Computed values

Calculations on InPaV2O8 [I-4] with r²SCAN shifted to the HSE06 gap yield a calculated absorption onset relative to the band gap of 0.22 eV, an energy at which direct absorption first reaches 10 per micrometre of 2.56 eV, a 589 nm absorption coefficient due to k-conserving transitions of 0.00 per μm and an ideal solar conversion efficiency of a 0.5 micron thick PV cell without phonon-assisted absorption of 14.1 %.
Calculations on Mg3Rh2Ag3 [P-62m] with r2SCAN yield a DOS at the Fermi level of 0.32 per eV per atom.
Calculations on open-framework Si (Si24) [Cmcm] ([010] axis strained by +1.6%, remaining dimensions unchanged) with SevenNet-l3i5 (machine-learned potential) yield a lowest ω_opt(Γ) (< 0 if imaginary) of 59.95 cm⁻¹.
With r2SCAN, we obtain for delta1-MoN (at a temperature of 300 K) a 50% quantile of the κL-weighted phonon frequency distribution of 138 cm⁻¹ and a 90% quantile of the κL-weighted phonon frequency distribution of 231 cm⁻¹.
With HSE06, we obtain for β-Ga2Se3 [Cc] a κL along a at 300 K (HSE06, BTE) of 5.56 W/m-K, a κph,b (300 K, HSE06 BTE) of 4.37 W/m-K, a HSE06 lattice thermal conductivity κ_lat in the c direction at 300 K from the phonon Boltzmann equation of 6.03 W/m-K, a Λ50 at 300 K (phonon BTE, HSE06) of 85.4 nm, a mean lattice contribution to the thermal conductivity at 300 K with all elements monoisotopic (Boltzmann equation, HSE06) of 5.27 W/m-K and a relative contribution of four-phonon processes to the scattering of heat-carrying modes at 300 K, from the Boltzmann transport equation with HSE06 of 11.0 %. As measured, Ga2Se3 (phase not stated) has a thermal conductivity of 0.005 W/(cm K) (298 K, lattice part). As measured, Ga2Se3 (α, F-43m) has a thermal conductivity of 0.51 W/(m K) (300 K).
Calculations on Na3LiNp2O6 [C2/m] with r²SCAN+U yield a distance to the convex hull of 38 meV per atom and a ρ of 6.51 g/cm³.
With r²SCAN+U, we obtain for a (010) slab of BaCr2(P2O7)2 [P-1] (half a layer of Ba termination above O) a sphere-integrated magnetic moment of the topmost chromium atoms of 2.35 Bohr magnetons.
Calculations on NdPd2Ge2 [I4/mmm] with r2SCAN yield a PDOS(EF) of neodymium 5d orbitals per eV per atom of Nd of 0.71, a PDOS(EF) of palladium 4d orbitals per eV per atom of Pd of 0.35, a PDOS(EF) of germanium 4s orbitals per eV per atom of Ge of 0.050 and a PDOS(EF) of germanium 4p orbitals per eV per atom of Ge of 0.36.
Calculations on Cs3AuS [Pnma] with r²SCAN+rVV10 yield a volume of 42.1 A^3/atom.
With WC, we obtain for MgCdRh8Zn4Sn2 [I4/mmm] (same cell size and shape as MgCdRh8Zn4Ge2) a D(E) averaged from about 0.4 eV below to about 0.4 eV above EF of 0.338 states/eV per atom.
Calculations on F on O's site in KH3Se2O8 [P21/c] (site 4e at 0.38 0.22 0.88, in equilibrium with the phases into which the crystal would decompose) with r²SCAN with HSE06 band edges yield an E_f(q = +1, EF = E_VBM) of -1.70 eV, an E_f(q = 0, EF = E_VBM) of 0.89 eV and an E_f(q = -1, EF = E_VBM) of 3.69 eV.
With r2SCAN, we obtain for the 119Sn Mössbauer effect in Sr2BiSnO6 [P2_1/c] a Sn IS vs. CaSnO3 or SnO2 of 0.32 mm/s, a Sn Mössbauer ΔEQ of -0.11 mm/s, a Sn-site Vzz of 1.34 ×10²¹ V/m² and an asymmetry parameter η of the Sn EFG tensor of 0.34.
With r2SCAN, we obtain for a-Ge37Te56Se7 (remark: a learned potential made the glass) a static k value of 26.881.
Calculations on HfC on β-Ga2O3(001) with r2SCAN yield an interface energy per unit area of -2.32 J m-2.
With PBEsol+SOC, we obtain for VCo3Al2 [P4/mmm] a magnetic moment of 0.35 μB per atom.
Calculations on Tb6AuSb5 [C2/m] with r2SCAN yield a ΔHf of -1.25 eV/atom.
Calculations on CuPuH2Cl8 [P-1] with r²SCAN+U+rVV10 yield a distance to the convex hull of 35 meV per atom, a ρ of 3.54 g/cm³ and a formation energy per atom including spin-orbit coupling of -1.212 eV/atom.
With r2SCAN, we obtain for YbSiF7 [P2_1] a Si-site Vzz of 0.59 ×10²¹ V/m² and an asymmetry parameter η of the Si EFG tensor of 0.78.
With LDA, we obtain for W31Cd [Fm-3m] a G of 150 GPa and an elastic modulus of 390 GPa.
Calculations on RbSrIrH6 [F-43m] with LDA yield an incompressibility of 41 GPa.
Calculations on Sr5P3H [P6_3/mcm] with r²SCAN+rVV10 yield a volume of 25.6 A^3/atom.
Calculations on Tl2PbThSe4 [P2/m] with r²SCAN+rVV10 yield a Tl 6s electron count per atom (filled states) of 1.9, a Tl 6s-band center vs. VBM (occupied states) of -4.75 eV, a Tl 6p electron count per atom (filled states) of 0.9, a Pb 6s electron count per atom (filled states) of 1.9, a Pb 6s-band center vs. VBM (occupied states) of -7.19 eV and a Pb 6p electron count per atom (filled states) of 1.6.
Calculations on Mg2RuGa3 [R-3m] (-1% biaxial strain parallel to (0001)) with r2SCAN yield a D(E) averaged from about 0.2 eV below to about 0.2 eV above EF of 0.358 states/eV per atom, a strain-induced change in total energy of 1.950 meV per atom and a mean in-plane stress σ∥ (positive = tensile) of -1.960 GPa.
Calculations on an interstitial hydrogen atom in Sr3Al3Ge2SbO14 [P321] with r²SCAN with HSE06 band edges yield a (−1/+1) transition level above the valence band of 4.02 eV and a (−1/+1) transition level below the conduction band of 1.45 eV.